First-principles data

r²SCAN+rVV10 run on IBr₄ (space group #1) finished: NN Br–Br separation = 2.39 Å, I–Br nearest-neighbor distance = 2.52 Å
r2SCAN meta-GGA run on MnFe₃ intermetallic (space group #225), (211)-oriented surface finished: electron work function = 4.0 eV
r2SCAN meta-GGA run on Ba2Sr3Al5Sn (space group P-6m2) finished: rigidity modulus = 23.8 GPa, elastic modulus (E) = 58.6 GPa, Poisson's ratio = 0.23, D_calc = 3.95 g/cm^3, incompressibility K = 36.2 GPa, universal elastic anisotropy (AU) = 0.02
DD-RSH-CAM run on Mg2Cd2Te3Se (space group C2), Te on Se's site (remark: further charges may be stable) finished: ε(2+/0) − Ev = 0.07 eV, Ec − ε(2+/0) = 2.81 eV
r2SCAN meta-GGA run on BaZn(SeO₄)₂ (space group #148) finished: Vzz at the Ba nucleus = 6.30 ×10²¹ V/m², EFG asymmetry parameter η at the Ba site = 0.00, Ba quadrupolar coupling constant CQ (absolute value) = 36.0 MHz, max. NQR freq. (Ba) = 18.0 MHz, Vzz at the Zn nucleus = -0.64 ×10²¹ V/m², EFG asymmetry parameter η at the Zn site = 0.00
r²SCAN+SOC run on PdCu₃ intermetallic (space group #139) finished: N(E) within ~0.2 eV of EF = 0.317 states/eV per atom, average band velocity magnitude at EF = 8.254 10⁵ m/s
r2SCAN meta-GGA run on Ba₂V₄Te₃O₁₈ (space group #15) finished: energy spacing of the two uppermost valence bands = 0.00 eV
r2SCAN meta-GGA run on cadmium beryllium selenide CdBeSe₂ (space group #33) finished: mean force-constant self-term for Cd = 91 N/m, mean force-constant self-term for Be = 107 N/m, mean force-constant self-term for Se = 138 N/m
r²SCAN with spin–orbit coupling run on Bi4GeTe7 (space group P-3m1), holes (remark: The undoped crystal's own electrons and holes change the coefficient by 10 μV/K or more up to 10¹⁹ per cm³ at 300 K, up to 10²⁰ at 600 K and up to 10²⁰ at 900 K, and the second set's often at heavier doping and lower temperature too. Those values hang on the gap, and on giving electrons and holes the same relaxation time. r2SCAN can close a real gap. HSE06 gives these bands a gap of 0.01 eV) finished: Seebeck coefficient at 600 K and a carrier concentration of 1e+19 cm⁻³ = 87 μV K⁻¹, Seebeck coefficient at 600 K and a carrier concentration of 1e+20 cm⁻³ = 166 μV K⁻¹
r2SCAN meta-GGA run on Er₅NiPb₃ intermetallic (space group #193) finished: heat of formation = -0.6 eV per atom
r2SCAN meta-GGA run on KHClF (space group #46) finished: mh* along c = 1.8 mₑ, b-axis hole mass mh,b = 4.2 mₑ
r2SCAN meta-GGA run on Y₂AgZn₄Al₃ intermetallic (space group #115) finished: plasma frequency = 5.04 eV, RMS Fermi velocity = 7.25 ×10⁵ m/s, ρ0λ product = 14.9 ×10⁻¹⁶ Ω m², minimum unscreened plasma frequency = 4.75 eV, maximum plasma frequency = 5.17 eV, figure of merit ρλ along the optimal transport axis = 13.8 ×10⁻¹⁶ Ω m²
r2SCAN meta-GGA run on francium mercury fluoride FrHgF₄ (space group #15) finished: mean Bader basin volume V_Bader of Fr = 39.8 Å3, mean Bader basin volume V_Bader of Hg = 17.0 Å3, mean Bader basin volume V_Bader of F = 16.5 Å3
r²SCAN+rVV10 run on CeBr₂Cl₂ (space group #13) finished: Ce 5d electron count per atom (filled states) = 2.0, Ce 4f electron count per atom (filled states) = 1.0, occupied Ce 4f band centre relative to the VBM = -0.91 eV, Br 4p electron count per atom (filled states) = 5.2, occupied Br 4p band centre relative to the VBM = -0.78 eV, Cl 3p electron count per atom (filled states) = 5.3
r2SCAN meta-GGA run on tantalum manganese germanide TaMnGe (space group #189) finished: Mn–Ge nearest-neighbor distance = 2.45 Å, Ta–Ge nearest-neighbor distance = 2.68 Å
r2SCAN meta-GGA run on palladium vanadium oxide PdV₂O₆ (space group #15), temp. 300 K finished: median MFP of heat-carrying phonons = 9.0 nm, median phonon group velocity (heat-carrying modes) = 2.7 km s⁻¹, median relaxation time τ of the heat carriers = 3.5 ps